Simulation summary

| Formula | Space group | Method | Remark | Result |
|---|---|---|---|---|
| GaTeI | Pnma | r2SCAN+rVV10 | - | unit cell volume 418.4 Å³; number of atoms in the cell 12 |
| NaVO2 | I41/a | r2SCAN+U | - | unit cell volume (Z = 8) 330.6 Å³; volume per atom 10.33 Å³ |
| YBiIrSe5 | Pmn21 | r2SCAN+rVV10 | - | unit cell volume 397.8 Å³; number of atoms in the cell 16 |
| SrZrO3 | Amm2 | DFT (PBEsol) | - | unit cell volume (10 atoms) 141.6 Å³ |
| HfSiCSn | P3m1 | PET-OMat-S (machine-learned potential) | - | unit cell volume 75.43 Å³; number of atoms in the cell 4 |
| MgGeSe2 | P-3m1 | DFT-LDA | - | unit cell volume (Z = 1) 83.56 Å³; volume per atom 20.89 Å³ |
| CdZn5O6 | P3m1 | MACE-MPA-0 (machine-learned potential) | - | unit cell volume (12 atoms) 157.2 Å³; volume per atom 13.10 Å³ |
| HgZnSeTe | R3m | Stillinger-Weber (force field) | - | unit cell volume (hexagonal axes) 332.3 Å³; number of atoms in the cell 12 |
| ordered Mg0.75Zn0.25Te | P-43m | r2SCAN meta-GGA | - | unit cell volume 259.7 Å³; number of atoms in the cell 8 |
| Ba2PdZn | R3m | r2SCAN+rVV10 | - | unit cell volume (hexagonal axes) 444.7 Å³; number of formula units Z 3 |
| TiSiO4 | Cmcm | r2SCAN meta-GGA | - | unit cell volume 261.6 Å³; number of formula units Z 4 |
| Hg2Zn2SeSTe2 | Pmm2 | PW91 | - | unit cell volume 474.5 Å³; number of formula units Z 2; volume per atom 29.66 Å³ |
| Zr2V2CuAg3Ga8 | Fmm2 | r2SCAN meta-GGA | doubtful: the cells may be in different spin or electronic states, so their differences needn't come from the stated change | unit cell volume (64 atoms) 1058 Å³ |
| V4Nb3 | I4/mmm | r2SCAN meta-GGA | - | unit cell volume 215.1 Å³; number of atoms in the cell 14 |
| Cd3ZnS4 | Cm | DFT (PBEsol) | - | unit cell volume 373.1 Å³; number of formula units Z 2 |
| YAu4Al3 | P4/mmm | r2SCAN meta-GGA | - | unit cell volume (Z = 1) 153.8 Å³; volume per atom 19.22 Å³ |
| La2Zn3In5 | C2 | r2SCAN meta-GGA | - | unit cell volume (20 atoms) 484.6 Å³; volume per atom 24.23 Å³ |
| YNaSTe | Cmmm | r2SCAN-L | - | unit cell volume (Z = 4) 417.7 Å³ |
| BaEu4Y | P4/mmm | HSE06 hybrid DFT | doubtful: it relaxed to a cell whose proportions differ from the given one's by over 8% | unit cell volume 300.0 Å³; number of atoms in the cell 6 |
| NaAg2TiF7 | Cm | DFT (PBEsol) | - | unit cell volume 287.0 Å³; number of atoms in the cell 22 |
| Ru2O3 | Cmcm | r2SCAN meta-GGA | - | unit cell volume (Z = 4) 209.5 Å³ |
| HoTiSi | P4/nmm | r2SCAN meta-GGA | - | unit cell volume (6 atoms) 121.8 Å³ |
| SiSeS | I212121 | r2SCAN meta-GGA | - | unit cell volume (12 atoms) 293.2 Å³ |
| Sc3Se3S | Cm | r2SCAN+rVV10 | - | unit cell volume 914.3 Å³; number of formula units Z 6 |